Computed values

## Ru2CuAl3 (P3m1)
DFT-r2SCAN results
remark: doubtful
c-axis resistivity–mean free path product: 102.1 10⁻¹⁶ Ω m²

## LaScPtSi2 (I-4m2)
DFT-r2SCAN results
c-axis resistivity–mean free path product: 42.80 10⁻¹⁶ Ω m²

## ZrCu5 (P6/mmm)
DFT-r2SCAN results
c-axis resistivity–mean free path product: 7.024 10⁻¹⁶ Ω m²

## SrMgZnAl2 (I-4m2), at the lattice parameters of SrMgZnGa2
DFT-PBEsol results
c-axis resistivity–mean free path product: 10.94 10⁻¹⁶ Ω m²

## SrZn2GeSi (I4mm)
DFT-PBEsol results
c-axis resistivity–mean free path product: 36.63 10⁻¹⁶ Ω m²

## CaMgGe2Al (I-4m2)
DFT-r2SCAN results
c-axis resistivity–mean free path product: 9.051 10⁻¹⁶ Ω m²